Computed values

Ti8Ni3Pd (space group P4/mmm) was studied in r2SCAN, where its Re(ε) at 633 nm equals -3.7 and its absorptive part ε_2 of the complex permittivity for 633 nm light equals 24.

Within HSE06, PbCrPuO6 (space group P-31c) is found to have a theoretical band-gap energy of 1.74 eV.

HfTi2N2 (hafnium titanium nitride) (space group #71) was studied in HSE06, where its atomic volume equals 12.2 A^3/atom.

the V-Ni-Al compound VNi12Al3 (space group #123) was studied in r2SCAN, where its vanadium 3d density of states at the Fermi energy per eV per vanadium atom equals 0.35, its nickel 3d density of states at the Fermi energy per eV per nickel atom equals 0.58 and its aluminum 3p density of states at the Fermi energy per eV per aluminum atom equals 0.11.

Ca3Ti2VN6 (space group P21/m) (double counting: fixed, bands: pbesol, kelvin: 600) was studied in PBEsol+DMFT at 600 K with a fixed double counting, paramagnetic, where its paramagnetic DMFT band gap equals 0.0 eV, its ratio of the DMFT effective mass to the band mass equals 1.39, its Sommerfeld parameter γ per f.u. in dynamical mean-field theory (DMFT) equals 7.2 mJ/(mol K²), its largest long-time local moment (z component, paramagnetic DMFT) equals 0.32 μB and its max. local √⟨m_z²⟩ (DMFT) equals 1.66 μB.

Within r²SCAN with spin–orbit coupling, electrons in the conduction band of Ba1 F22 Sb2 Xe5 (space group #69) is found to have a maximum S²σ/τ at 300 K of 4.0 ×10¹⁰ W/(m K² s), a maximum S²σ/τ at 600 K of 6.2 ×10¹⁰ W/(m K² s) and a maximum S²σ/τ at 900 K of 6.2 ×10¹⁰ W/(m K² s).

Within HSE06 with spin–orbit coupling, p-type carriers in Cl7 Nb3 Te1 (space group #164) (remark: The holes are so heavy that they may hop rather than move in bands, which the calculation assumes) is found to have a Seebeck coefficient (1e+18 cm⁻³ doping, 600 K) of 740 μV/K, a Seebeck coefficient (1e+19 cm⁻³ doping, 600 K) of 542 μV/K, a Seebeck coefficient (1e+20 cm⁻³ doping, 600 K) of 343 μV/K and a Seebeck coefficient (1e+21 cm⁻³ doping, 600 K) of 144 μV/K.

Li2SrThSe4 (space group P2/m) was studied in r²SCAN+rVV10 shifted to the HSE06 gap, where its theoretical absorption onset relative to the band gap equals 0.78 eV, its threshold energy for direct absorption of 10 per micrometer equals 3.45 eV, its direct optical absorption coefficient α at λ = 589 nm equals 0.00 per μm and its maximum theoretical PV efficiency for a 0.5-micrometer-thick absorber (direct absorption only) equals 4.4 %.

Interstitial H in Mg2Mo3O8 (space group P63mc) was studied in HSE06, where its (+/0) thermodynamic transition level above the valence band edge equals 1.68 eV, its donor ionization energy (+/0) equals 1.30 eV, its acceptor ionization energy (0/−) equals 2.83 eV and its (0/−) thermodynamic transition level below the conduction band edge equals 0.15 eV.

Within HSE06+D3, bismuth arsenide (space group #62) is found to have a formation enthalpy of 0.00 eV per atom.

ScFe2RuC (space group P4/mmm) was studied in r2SCAN, where its modulus of rigidity equals 90.7 GPa, its E equals 232 GPa, its Poisson's coefficient ν equals 0.28, its ρ_calc equals 7.21 g/cm³, its bulk modulus −V(∂P/∂V) equals 174 GPa and its universal anisotropy index A^U equals 0.57.

La3 O3 Sb1 (space group #12) was studied in r2SCAN, where its root-mean-square displacement of lanthanum atoms along a at 298 K equals 0.085 Å, its rms displacement of La along the b axis at 298 K equals 0.077 Å, its root-mean-square displacement of lanthanum along the c axis at 298 K equals 0.085 Å, its root-mean-square displacement of antimony atoms along a at 298 K equals 0.095 Å, its rms displacement of Sb along the b axis at 298 K equals 0.086 Å and its root-mean-square displacement of antimony along the c axis at 298 K equals 0.093 Å.